Task: estimate the r2SCAN+rVV10 with HSE06 band edges result for the tetragonal Zn3P2(001)/λ-LaBO3(100) interface.
Answer: valence-band offset (Zn3P2 minus LaBO3) 3.40 eV and conduction-band offset (Zn3P2 minus LaBO3) -2.16 eV